Calculated properties

Formula & Symmetry & Theory & Result \\
\hline
frankdicksonite (BaF2) & - & HSE06 hybrid DFT & unit cell volume 239.2 Å³; number of atoms in the cell 12 \\
YZrSb & #129 & OFR2 & unit cell volume (6 atoms) 149.3 Å³ \\